HSE gives a S-for-O substitution complexed with a N-for-O substitution (S_O–N_O) in ZnO (remark: N_O–S_O can rearrange into a lower defect) a pairing energy ((N_O-S_O)²⁺ formed from N_O²⁺ + S_O⁰, positive means attraction) of 1.08 eV, a pairing energy ((N_O-S_O)⁺ formed from N_O⁺ + S_O⁰, positive means attraction) of 0.83 eV, a pairing energy ((N_O-S_O)⁰ formed from N_O⁰ + S_O⁰, positive means attraction) of 0.24 eV and a pairing energy ((N_O-S_O)⁻ formed from N_O⁻ + S_O⁰, positive means attraction) of 0.01 eV.

r²SCAN gives a S substitutional complexed with a S substitutional (S_Si–S_Si) in Si a pairing energy ((S_Si-S_Si)²⁺ formed from S_Si⁺ + S_Si⁺, positive means attraction) of 2.13 eV, a pairing energy ((S_Si-S_Si)⁺ formed from S_Si⁰ + S_Si⁺, positive means attraction) of 2.27 eV and a pairing energy ((S_Si-S_Si)⁰ formed from S_Si⁰ + S_Si⁰, positive means attraction) of 2.18 eV.

HSE gives P on Ge's site next to P on Ge's site in diamond-cubic Ge (Fd-3m) a pairing energy ((P_Ge-P_Ge)²⁺ formed from P_Ge⁺ + P_Ge⁺, positive means attraction) of -0.68 eV, a pairing energy ((P_Ge-P_Ge)⁺ formed from P_Ge⁺ + P_Ge⁺ + e⁻, positive means attraction) of -0.16 eV and a pairing energy ((P_Ge-P_Ge)⁰ formed from P_Ge⁺ + P_Ge⁺ + 2 e⁻, positive means attraction) of 0.24 eV.

HSE predicts that As on Si's site next to Be on Si's site in 4H-SiC (P63mc) has a pairing energy (Fermi level at the valence band maximum, positive means attraction) of 0.21 eV, a pairing energy (Fermi level in the middle of the gap, positive means attraction) of 0.98 eV, a pairing energy (Fermi level at the conduction band minimum, positive means attraction) of 0.98 eV and a pairing energy (neutral pair from neutral constituents, positive means attraction) of 3.35 eV.

r²SCAN gives Al on Si's site next to interstitial Cu in alpha-quartz SiO2 (P3221) (remark: the host may rearrange around Al_Si–Cu_i(-2); the host may rearrange around Cu_i(-1)) a pairing energy ((Al_Si-Cu_i)²⁻ formed from Al_Si⁻ + Cu_i⁻, positive means attraction) of -0.40 eV.

PBE0 gives H at an interstitial site complexed with a C-for-Si substitution (H_i–C_Si) in β-Si3N4 (P6_3/m, no. 176) a pairing energy ((C_Si-H_i)⁺ formed from C_Si⁰ + H_i⁺, positive means attraction) of 1.00 eV, a pairing energy ((C_Si-H_i)⁻ formed from C_Si⁰ + H_i⁻, positive means attraction) of 1.90 eV and a pairing energy ((C_Si-H_i)³⁻ formed from C_Si²⁻ + H_i⁻, positive means attraction) of 1.33 eV.

PBE0 gives an O vacancy complexed with a N-on-O antisite (V_O–N_O) in Si2N2O (Cmc2_1, no. 36) a pairing energy ((N_O-V_O)²⁺ formed from N_O⁰ + V_O²⁺, positive means attraction) of 0.06 eV, a pairing energy ((N_O-V_O)⁺ formed from N_O⁰ + V_O⁺, positive means attraction) of 0.90 eV, a pairing energy ((N_O-V_O)⁰ formed from N_O⁰ + V_O⁰, positive means attraction) of 0.01 eV, a pairing energy ((N_O-V_O)⁻ formed from N_O⁻ + V_O⁰, positive means attraction) of 0.03 eV and a pairing energy ((N_O-V_O)²⁻ formed from N_O⁻ + V_O⁻, positive means attraction) of -0.46 eV.

PBE0 predicts that a Zr-for-Hf substitution complexed with an Al-for-Hf substitution (Zr_Hf–Al_Hf) in m-HfO2 has a pairing energy ((Al_Hf-Zr_Hf)⁰ formed from Al_Hf⁰ + Zr_Hf⁰, positive means attraction) of 0.01 eV and a pairing energy ((Al_Hf-Zr_Hf)⁻ formed from Al_Hf⁻ + Zr_Hf⁰, positive means attraction) of 0.03 eV.

HSE predicts that Hf on Al's site next to Si on Al's site in rhombohedral LaAlO3 (R-3c) has a pairing energy (Fermi level at the valence band maximum, positive means attraction) of -0.03 eV, a pairing energy (Fermi level in the middle of the gap, positive means attraction) of -0.03 eV, a pairing energy (Fermi level at the conduction band minimum, positive means attraction) of -0.03 eV and a pairing energy (neutral pair from neutral constituents, positive means attraction) of -0.03 eV.

HSE gives an Al vacancy complexed with a Be-for-Al substitution (V_Al–Be_Al) in AlAs (remark: the host may rearrange around Be_Al–v_Al(0); Be_Al–v_Al can rearrange into a lower defect; v_Al(+1) can rearrange into a lower defect; v_Al can rearrange into a lower defect) a pairing energy (Fermi level at the valence band maximum, positive means attraction) of 1.08 eV.

HSE predicts that an O vacancy complexed with a Sr-for-La substitution (V_O–Sr_La) in hexagonal La2O3 (P-3m1, no. 164) has a pairing energy ((Sr_La-V_O)⁺ formed from Sr_La⁻ + V_O²⁺, positive means attraction) of 0.37 eV, a pairing energy ((Sr_La-V_O)⁰ formed from Sr_La⁻ + V_O⁺, positive means attraction) of 0.20 eV, a pairing energy ((Sr_La-V_O)⁻ formed from Sr_La⁻ + V_O⁰, positive means attraction) of 0.00 eV and a pairing energy ((Sr_La-V_O)³⁻ formed from Sr_La⁻ + V_O²⁻, positive means attraction) of -0.22 eV.

HSE predicts that a W-for-In substitution complexed with a Li-for-Zn substitution (W_In–Li_Zn) in ZnGaInO4 (P2/m, no. 10) (an ordered alloy) has a pairing energy ((Li_Zn-W_In)⁺ formed from Li_Zn⁻ + W_In²⁺, positive means attraction) of 0.75 eV and a pairing energy ((Li_Zn-W_In)⁰ formed from Li_Zn⁻ + W_In⁺, positive means attraction) of 0.37 eV.